At the r²SCAN+U level, CrMnO$_6$Sn (space group P4$_2$nm, #102) shows a Mn root mean square displacement (1D RMSD) at 298 K of 0.051 Å, a Cr root mean square displacement (1D RMSD) at 298 K of 0.054 Å, a Sn root mean square displacement (1D RMSD) at 298 K of 0.054 Å and an O root mean square displacement (1D RMSD) at 298 K of 0.069 Å.
According to r2SCAN, AgO$_8$P$_2$Sb (space group P$\bar{3}$, #147) has an elastic constant C$_{11}$ of 126 GPa, an elastic constant C$_{12}$ of 14.3 GPa, an elastic constant C$_{13}$ of 23.0 GPa, an elastic constant C$_{33}$ of 37.8 GPa, an elastic constant C$_{44}$ of 20.2 GPa and an elastic constant C$_{14}$ of 17.7 GPa.
At the HSE06 level, RbLi2(IO3)3 (space group P21/c) shows a computed E$_g$^dir of 5.32 eV, a bandgap calculated with spin–orbit coupling (SOC) of 5.22 eV and a computed lowest direct energy gap with spin–orbit effects of 5.28 eV.
According to r²SCAN+rVV10, F-43m ZnTe(110) on P63/mmc ScAl3C3(0001) has a separation work of 1.54 J m-2, a minimum distance across the interface d$_{min}$ of 2.10 Å and an interfacial dipole of 3.22 eV.
According to r²SCAN+rVV10, AuSn$_2$Te (space group R$\bar{3}$m, #166) has a color coordinate L* of 91, an a* (CIELAB colour) of -2, a b* coordinate in CIELAB colour space of 1 and a CIE 1976 a,b chroma of 2.
According to r²SCAN with HSE06 band edges, Li in an interstitial position in rutile F$_2$Zn (in the growth limit that most favours this defect) has a defect formation energy at the valence band maximum (q = +1) of -3.82 eV and a defect formation energy at the valence band maximum (q = 0) of 2.22 eV.
According to r²SCAN+rVV10 and r²SCAN, As$_2$Ba$_5$O$_2$ (space group Ima2, #46) has an elastic constant C$_{44}$ of 23.5 GPa, an elastic constant C$_{55}$ of 15.9 GPa and an elastic constant C$_{66}$ of 19.5 GPa.
According to r2SCAN, a HfSi contact to ZnO(000$\bar{1}$) has an interfacial energy per unit area (γ$_{int}$) of -1.36 J m-2.